[PBEsol] Al6Te2S [C2/m, no. 12]: unit cell volume (Z = 2) = 371.7 Å³
[PET-MAD-S 1.6 (machine-learned potential)] InGaSbAs [Pm]: unit cell volume = 343.5 Å³, number of atoms in the cell = 12
[rev-vdW-DF2] TiNbN2 [P4/mmm]: unit cell volume (4 atoms) = 40.96 Å³
[r2SCAN] LiSnH [P2_1/m, no. 11]: unit cell volume (Z = 2) = 102.9 Å³, volume per atom = 17.15 Å³